Computed values

## NiTiZr2 (P4mm, no. 99)
r2SCAN results
density of states within about 0.2 eV of the Fermi level: 1.075 states/eV per atom
mean Fermi velocity: 2.417 10⁵ m/s

## Fe2NiPt6 (Fmmm, no. 69)
HSE06 results
net moment: 1.17 μB/atom

## CsRb2Br3 (Immm)
r2SCAN+rVV10 results
distance to the next valence band: 0.00 eV

## As2Ca2Cd (Cmc2_1, no. 36)
r2SCAN+rVV10 results
mean Bader basin volume (Ca): 14.7 Å³
mean Bader basin volume (Cd): 21.9 Å³
mean Bader basin volume (As): 37.0 Å³

## CoNbTe5 (Cmcm, no. 63)
r2SCAN+rVV10 results
plasma frequency: 2.84 eV
rms Fermi velocity: 4.35 ×10⁵ m/s
resistivity times mean free path: 27.6 ×10⁻¹⁶ Ω m²
lowest plasma frequency: 1.94 eV
highest plasma frequency: 3.92 eV
resistivity times mean free path along best axis: 15.5 ×10⁻¹⁶ Ω m²

## Mg2PSe (Cm, no. 8)
r2SCAN results
mean Bader basin volume (Mg): 6.9 Å³
mean Bader basin volume (P): 36.7 Å³
mean Bader basin volume (Se): 46.1 Å³

## Mn4NbP2 (P4_2/mnm, no. 136)
r2SCAN results
elastic constant (C11): 255 GPa
elastic constant (C12): 143 GPa
elastic constant (C13): 73.7 GPa
elastic constant (C33): 289 GPa
elastic constant (C44): 91.8 GPa
elastic constant (C66): 125 GPa

## Co8Fe3Ga4Mn (R-3m, no. 166)
r2SCAN results
remark: metallic, and in good metals electrons carry most of the heat
bulk over shear modulus: 1.91
longitudinal sound speed: 6.17 km/s
transverse sound speed: 3.43 km/s
mean sound speed: 3.82 km/s
Debye temperature: 505 K
minimum lattice thermal conductivity: 1.4 W/(m K)

## CaCo4Ge4La (P4/mmm, no. 123)
r2SCAN results
energy of formation: -0.46 eV/atom

## F12NiP2 (P-1, no. 2)
r2SCAN+U+rVV10 results
bulk over shear modulus: 1.45
longitudinal sound speed: 4.10 km/s
transverse sound speed: 2.46 km/s
mean sound speed: 2.72 km/s
Debye temperature: 367 K
minimum lattice thermal conductivity: 1.0 W/(m K)

## Fe8Nb3Zn (R3m, no. 160)
r2SCAN results
field gradient Vzz (Zn): 0.00 ×10²¹ V/m²

## AgF5Mn (P-1, no. 2)
HSE06 results
calculated gap of one spin: 4.76 eV

## AsSeTe (51-2) (C2/m, no. 12), terminated by As (out of AsSeTe) over TeSe (out of AsSeTe) and AsSeTe, from the bulk band edges
r2SCAN+rVV10 results
surface electron affinity: 4.28 eV

## Ta4W4CuRu (Cmmm)
SOGGA11 results
energy of formation: -0.07 eV/atom

## Nd2HgO4 (C2/m), holes
HSE06 results
Seebeck coefficient at 600 K (doping 1e+18 per cm³): 788 μV/K
Seebeck coefficient at 600 K (doping 1e+19 per cm³): 589 μV/K
Seebeck coefficient at 600 K (doping 1e+20 per cm³): 391 μV/K
Seebeck coefficient at 600 K (doping 1e+21 per cm³): 194 μV/K

## EuLi2O4Si (I-42m, no. 121)
r2SCAN results
electron mass (in the ab plane): 0.51 m_e
electron mass (along c): 0.56 m_e

## CoNi5 (P4/mmm, no. 123), +1% equibiaxial strain in (001)
r2SCAN-L results
net moment: 0.81 μB/atom

## NZr2 (P4_2/mnm, no. 136), lattice fixed to that of Ti2N
r2SCAN results
resistivity times mean free path, ρλ (along c): 6.410 10⁻¹⁶ Ω m²

## O4Rb4Th (C2/m, no. 12)
r2SCAN results
electron density of states mass: 0.69 m_e
effective density of conduction states at 300 K: 1.4e+19 per cm³
distance to the next conduction band: 2.55 eV
hole mass: 4.0 m_e
hole density of states mass: 5.8 m_e
effective density of valence states at 300 K: 3.5e+20 per cm³

## Rh6TaZn5 (Cmmm, no. 65)
r2SCAN results
permittivity at 633 nm (ε1): 3.5
permittivity at 633 nm (ε2): 21

## Ba2AgAu (Amm2)
r2SCAN results
interband ε2 (3 eV): 4.0
interband ε2 (5 eV): 4.0

## CrO8Ta2Zn2 (C2/c, no. 15)
r2SCAN+U shifted to the HSE06 gap results
refractive index at long wavelengths: 2.15
electronic permittivity: 4.64
refractive index at 589 nm: 2.29
birefringence at long wavelengths: 0.039
birefringence at 589 nm: 0.114
onset of direct absorption at 1 per μm: 2.32 eV

## Pt8Sc (I4/mmm, no. 139)
r2SCAN results
bulk modulus: 246 GPa

## Ca2GaO6Ru (P2_1/c, no. 14)
r2SCAN results
rms displacement at 298 K (Ca, a): 0.080 Å
rms displacement at 298 K (Ca, b): 0.078 Å
rms displacement at 298 K (Ca, c): 0.081 Å
rms displacement at 298 K (Ga, a): 0.063 Å
rms displacement at 298 K (Ga, b): 0.062 Å
rms displacement at 298 K (Ga, c): 0.063 Å